Simulation summary

crystal, space group, system, functional, remark, result, experimental value
hafnon (HfSiO4), -, defect pair of a nitrogen-on-oxygen substitution and a boron-on-silicon substitution (NO–BSi), HSE, B_Si–N_O(+1) has rearranged away from the named sites, total magnetization for charge state q = +1 1 μ_B, -
tetragonal GaPt9Zr2, "P4/mmm, #123", -, r²SCAN, "metallic, and in good metals electrons carry most of the heat", "B/G 2.60; vl 4.53 km/s; vt 2.28 km/s; mean sound velocity vm 2.56 km/s; Debye temp. 304 K; κph,min 0.80 W/(m K)", -
rhombohedral Bi2Au3Cs3, "R-3m, #166", -, r2SCAN+rVV10, -, distance to the convex hull 0.0 meV atom⁻¹; cohesive energy of the solid 2.81 eV per atom; density ρ 7.95 g/cm3; DFT+SOC formation energy -0.414 eV per atom, -
Ca2NiCu3Sn4, P-4m2, -, r²SCAN, -, σ_abs/V for a small spherical nanoparticle in water at λ = 400–700 nm 22 μm²/μm³; σ_abs/V for a small spherical nanoparticle in water at λ = 700–1350 nm 5.4 μm²/μm³, -
tetragonal AuPd6CoSe4S4, "P-4, #81", "double counting: fixed, bands: pbesol, kelvin: 600", "PBEsol+DMFT at 600 K with no U on the anions and a fixed double counting, paramagnetic", -, "DMFT spectral gap in the paramagnetic state 0.0 eV; DFT+DMFT mass enhancement factor 1.74; Sommerfeld parameter γ per f.u. in dynamical mean-field theory (DMFT) 21.7 mJ/(mol K²); largest long-time local moment (z component, paramagnetic DMFT) 1.10 μ_B; maximum DMFT instantaneous local moment √⟨m_z²⟩ 1.52 μ_B", -
pyrochlore Ir2In2O7, -, -, r²SCAN, -, reflectivity (450 nm) 23 %; reflectivity (550 nm) 20 %; reflectivity (633 nm) 16 %; reflectivity (650 nm) 16 %, -
Ta3NiAl2N, Fd-3m, -, r²SCAN, -, σ_abs/V for a small spherical nanoparticle in water at λ = 400–700 nm 14 μm²/μm³; σ_abs/V for a small spherical nanoparticle in water at λ = 700–1350 nm 5.4 μm²/μm³, -
TiIr5, Cmmm, -, HSE, -, density of states N(E) averaged over approximately EF ± 0.2 eV 0.602 states/eV per atom, -
orthorhombic Ti3Sb, "Cmcm, #63", -, r²SCAN, -, calculated band gap 0.0 eV, "Ti3Sb (phase not stated): band gap = 0 eV (a metal, no gap)"
orthorhombic Pt2YCa, "Pmn21, #31", -, r²SCAN, -, DOS at EF with SOC 0.36 per eV per atom; spin-orbit-corrected cohesive energy E_coh 5.24 eV per atom, -
monoclinic HgAu2K6O, "C2/m, #12", -, r²SCAN, -, atomic volume 34 A^3/atom, -
monoclinic Sn2Ni2SrBa, "Cm, #8", "SL with (m, n) = (1, 1)", GGA-PBEsol, -, atomic volume 25 A^3/atom, -
chalcopyrite GaAgSe2 (1 0 2), -, "terminated by Se over Ag2Ga2Se2, from the bulk band edges", r2SCAN+rVV10, -, surface electron affinity (EA) 4.8 eV, -
triclinic C16H12N2O8, "P-1, #2", "vacant oxygen site (VO), 2i, frac. coords. 0.31 0.17 0.72, atomic μ fixed by the host's decomposition phases", r2SCAN+rVV10 with HSE06 band edges, "Its formation energy is below zero at every Fermi level, so either the crystal takes up this defect in bulk, or a competing phase that would limit it isn't listed", defect formation energy with EF halfway between the VBM and CBM -0.47 eV, -
triclinic Cu9Si12CO32F6, "P-1, #2", -, r2SCAN+U+rVV10, -, density ρ 3.44 g/cm3; energy above the convex hull of competing phases 21 meV atom⁻¹, -
tetragonal ZnLiKSe2, "I-4m2, #119", -, GGA-PBEsol, without LO-TO splitting, highest optical phonon frequency at Γ 383 cm⁻¹, -
tetragonal Ga4PtRh3Sr2, "P-4m2, #115", -, r²SCAN, -, number of 4p electrons per gallium atom in filled states 2.1; occupied Ga 4p band center relative to the Fermi level -3.04 eV, -
K4UO2(PO4)2, P42/nmc, -, r²SCAN, -, rms displacement of O along c at 298 K 0.133 angstrom; 298 K rms displacement ⟨u_⊥c²⟩^(1/2) of oxygen atoms 0.141 angstrom, -
monoclinic Cu2AgF6, "P21/c, #14", -, r2SCAN and HSE06, -, electronic contribution to the dielectric constant 2.85; ionic dielectric constant ε_ion 2.84; index of refraction (n) 1.69; refractive index anisotropy (Δn) 0.207; normal-incidence reflectivity from ε∞ 0.066; electronic part of the polarisability (αel) 10.3 Å³ per formula unit, -
triclinic Ni7CoSi8, "P-1, #2", -, GGA-PBEsol, -, atomic volume 12 A^3/atom, -
Li5La5Si4N12, P-4b2, "Zr on La's site, site 2d at 0 0.5 0.5, in the growth that favours it most", r2SCAN with HSE06 band edges, further charges may be stable, defect formation energy with EF halfway between the VBM and CBM 0.77 eV, -
pyrite CoS2, -, -, HSE06+D3, "near a switch in D3; in the listed cell's axes, as a mean over any domains of the calculated Pbca structure", C11 249 GPa; C12 42.1 GPa; C13 42.1 GPa; C33 249 GPa; C44 82.9 GPa; C66 82.9 GPa, -
tetragonal AgYSr, "I4mm, #107", -, r²SCAN, -, distance to the convex hull 101 meV atom⁻¹; cohesive energy of the solid 3.04 eV per atom; density ρ 4.92 g/cm3, -
Cu2AlBSe4, I-4, "B vacancy, in the growth that favours it most", r2SCAN with HSE06 band edges, -, formation energy in the -3 charge state with the Fermi level at the valence band maximum 4.47 eV, -
triclinic C13H18Cl2FeN4O, "P1, #1", -, r2SCAN+rVV10, -, second-order elastic constant C24 -0.6 GPa; second-order elastic constant C25 -0.4 GPa; second-order elastic constant C26 -3.1 GPa; second-order elastic constant C34 0.9 GPa; second-order elastic constant C35 0.7 GPa; second-order elastic constant C36 -2.9 GPa, -
MoS2 on PtS2, -, -, r2SCAN+rVV10, -, interface binding energy 16.1 meV/Å²; interface spacing 3.39 angstrom; interface dipole energy -0.0125 eV, -
triclinic AlGa3La3, "P-1, #2", "neutral aluminum-on-lanthanum antisite defect (AlLa) (next to 2 Al, 6 Ga and 4 La), 28-atom supercell, referenced to the pure elements", MS0, doubtful: it includes the strain energy of another functional's geometry, defect formation energy 1.3 eV, -
tetragonal CdMgGe2As4, "I-4, #82", "vacant germanium site (VGe), 2d site at (0, 0.5, 0.75), at the chemical potential limit giving the lowest defect formation energy", r2SCAN+rVV10 with HSE06 band edges, further charges may be stable, formation energy in the -4 charge state with the Fermi level at the valence band maximum 6.58 eV, -
orthorhombic ordered VI2.5Br0.5, "Pmmn, #59", -, r2SCAN+rVV10, -, atomic volume 34 A^3/atom, -
monoclinic TiAu2CuSe4, "P21/m, #11", -, r2SCAN+rVV10, -, atomic volume 22 A^3/atom, -
Gd7LuO12, I212121, at 600 K, r²SCAN, -, median phonon MFP for thermal transport 62 nm; median group velocity of heat-carrying phonons 2.6 km/s; thermal-conductivity-weighted median phonon lifetime 20 ps, -
tetragonal SnPdPt2 (0 0 1), "P4/mmm, #123", "terminated by PdSn over 2 Pt and, on the other side, terminated by 2 Pt over PdSn", r²SCAN, -, average surface energy 1.77 J m⁻²; mean tensile surface stress τ (in-plane average) 1.8 N/m, -